Ba3W2O9 in R-3m | HSE | volume of the conventional unit cell (hexagonal axes, 42 atoms) 596.1 Å³
BaCd2O3 in Pmmn | HSE | volume of the conventional unit cell 192.5 Å³ | number of formula units Z 2 | volume per atom 16.04 Å³